Computed values

When HfTi₂O₆ in #60 is calculated with r2SCAN+U, the volume of the unit cell is 379.1 Å³ and the number of formula units Z is 4.
When OsReO₄ in #12 is calculated with r2SCAN, the volume of the unit cell (24 atoms) is 256.8 Å³.